DFT results

With r²SCAN+rVV10, we obtain for WZrSe4 (space group P1, no. 1) a total spin moment of 0.00 μB/formula unit.